r2SCAN meta-GGA run on rhombohedral Ru₃S₈ (R3̄, rhombohedral) finished: average Ru Bader charge = 0.72 e, average S Bader charge = -0.27 e
r2SCAN meta-GGA run on rhombohedral TlAg₂GaF₆ (R3̄, rhombohedral) finished: average Tl Bader charge = 0.90 e, average Ag Bader charge = 0.78 e, average Ga Bader charge = 2.19 e, average F Bader charge = -0.78 e
r2SCAN meta-GGA run on tetragonal Mn₅Si (P4/mmm, tetragonal) finished: average Mn Bader charge = 0.06 e, average Si Bader charge = -0.29 e
r2SCAN meta-GGA run on orthorhombic La₂(CN₂)NBr (Cmmm, orthorhombic) finished: average La Bader charge = 1.97 e, average C Bader charge = 1.76 e, average N Bader charge = -1.65 e, average Br Bader charge = -0.76 e
r2SCAN meta-GGA run on hexagonal SrNiPt (P6₃/mmc, hexagonal) finished: average Sr Bader charge = 1.41 e, average Ni Bader charge = -0.21 e, average Pt Bader charge = -1.20 e
r2SCAN meta-GGA run on hexagonal Y₃Mg₃IrPt₂ (P6̄2m, hexagonal) finished: average Y Bader charge = 1.67 e, average Mg Bader charge = 1.45 e, average Ir Bader charge = -3.77 e, average Pt Bader charge = -2.79 e
r2SCAN meta-GGA run on cubic Sr₃Cu₄Ga₄ (I4̄3m, cubic) finished: average Sr Bader charge = 1.31 e, average Cu Bader charge = -0.44 e, average Ga Bader charge = -0.55 e
r2SCAN+rVV10 run on triclinic MnN₂S₂ (P1̄, triclinic) finished: average Mn Bader charge = 1.34 e, average N Bader charge = -0.01 e, average S Bader charge = -0.66 e
r2SCAN+rVV10 run on monoclinic KEu₂I₅ (P2₁/c, monoclinic) finished: average K Bader charge = 0.85 e, average Eu Bader charge = 1.48 e, average I Bader charge = -0.76 e
r2SCAN meta-GGA run on perovskite YGaO₃ (Pnma, orthorhombic) finished: average Y Bader charge = 2.25 e, average Ga Bader charge = 1.99 e, average O Bader charge = -1.41 e
r2SCAN meta-GGA run on tetragonal FeNiPd (I4mm, tetragonal) finished: average Fe Bader charge = 0.51 e, average Ni Bader charge = -0.10 e, average Pd Bader charge = -0.40 e
r2SCAN meta-GGA run on tetragonal MgFeRh₂C (P4/mmm, tetragonal) finished: average Mg Bader charge = 1.61 e, average Fe Bader charge = 0.49 e, average Rh Bader charge = -0.54 e, average C Bader charge = -1.02 e
r2SCAN meta-GGA run on tetragonal Ba₂PdCu₃Sn₄ (P4̄m2, tetragonal) finished: average Ba Bader charge = 1.25 e, average Pd Bader charge = -0.77 e, average Cu Bader charge = -0.36 e, average Sn Bader charge = -0.16 e
r2SCAN meta-GGA run on rhombohedral LaCo₂Ru (R3m, rhombohedral) finished: average La Bader charge = 1.48 e, average Co Bader charge = -0.28 e, average Ru Bader charge = -0.91 e
r2SCAN meta-GGA run on rhombohedral Co₃NiAs₁₂ (R3̄, rhombohedral) finished: average Co Bader charge = 0.14 e, average Ni Bader charge = 0.10 e, average As Bader charge = -0.04 e
r2SCAN+rVV10 run on monoclinic MnN₄H₈Cl₂ (C2/m, monoclinic) finished: average Mn Bader charge = 1.45 e, average N Bader charge = -0.82 e, average H Bader charge = 0.42 e, average Cl Bader charge = -0.77 e
r2SCAN meta-GGA run on tetragonal BaCaMg₂Rh (P4/mmm, tetragonal) finished: average Ba Bader charge = 0.92 e, average Ca Bader charge = 1.14 e, average Mg Bader charge = 0.99 e, average Rh Bader charge = -4.03 e
r2SCAN+rVV10 run on monoclinic Ca₂P₂S₆ (C2/m, monoclinic) finished: average Ca Bader charge = 1.52 e, average P Bader charge = 1.31 e, average S Bader charge = -0.94 e
r2SCAN+rVV10 run on orthorhombic KSO₂Br (Pmmn, orthorhombic) finished: average K Bader charge = 0.89 e, average S Bader charge = 2.31 e, average Br Bader charge = -0.55 e, average O Bader charge = -1.32 e
r2SCAN meta-GGA run on orthorhombic PdSi₂P₃ (Imm2, orthorhombic) finished: average Pd Bader charge = -0.13 e, average Si Bader charge = 2.06 e, average P Bader charge = -1.33 e
r2SCAN meta-GGA run on orthorhombic Mg₂Cu₄Al₃ (Cmce, orthorhombic) finished: average Mg Bader charge = 1.58 e, average Cu Bader charge = -1.64 e, average Al Bader charge = 1.14 e
r2SCAN+rVV10 run on monoclinic BaSb₂S₄ (P2₁/c, monoclinic) finished: average Ba Bader charge = 1.52 e, average Sb Bader charge = 1.25 e, average S Bader charge = -1.01 e
r2SCAN meta-GGA run on MnFe15 (Pm-3m) finished: average Mn Bader charge = 0.30 e, average Fe Bader charge = -0.02 e
r2SCAN meta-GGA run on monoclinic Cu₅P (C2/m, monoclinic) finished: average Cu Bader charge = 0.11 e, average P Bader charge = -0.56 e
r2SCAN+rVV10 run on monoclinic AgTa₄Se₆S₂ (C2/m, monoclinic) finished: average Ag Bader charge = 0.45 e, average Ta Bader charge = 1.64 e, average Se Bader charge = -0.85 e, average S Bader charge = -0.97 e
r2SCAN+rVV10 run on PuBr2Cl2 (Cmmm) finished: average Pu Bader charge = 2.13 e, average Br Bader charge = -0.52 e, average Cl Bader charge = -0.54 e
r2SCAN meta-GGA run on CaY5N6 (C2/m) finished: average Ca Bader charge = 1.44 e, average Y Bader charge = 1.97 e, average N Bader charge = -1.88 e
r2SCAN meta-GGA run on monoclinic Sr₃Pd₄Sn₂ (C2/m, monoclinic) finished: average Sr Bader charge = 1.37 e, average Pd Bader charge = -0.92 e, average Sn Bader charge = -0.21 e
r2SCAN meta-GGA run on orthorhombic Hf₂ZrGaN (Cmcm, orthorhombic) finished: average Hf Bader charge = 1.25 e, average Zr Bader charge = 1.23 e, average Ga Bader charge = -1.73 e, average N Bader charge = -2.00 e
r2SCAN meta-GGA run on tetragonal Ca₂Ni₄SiP₃ (P4mm, tetragonal) finished: average Ca Bader charge = 1.37 e, average Ni Bader charge = -0.11 e, average Si Bader charge = 0.21 e, average P Bader charge = -0.83 e
r2SCAN+rVV10 run on orthorhombic Ta₄BTe₈ (Pbam, orthorhombic) finished: average Ta Bader charge = 1.33 e, average B Bader charge = -1.85 e, average Te Bader charge = -0.44 e
r2SCAN meta-GGA run on cubic CaTeF₆ (Fm3̄m, cubic) finished: average Ca Bader charge = 1.72 e, average Te Bader charge = 2.82 e, average F Bader charge = -0.76 e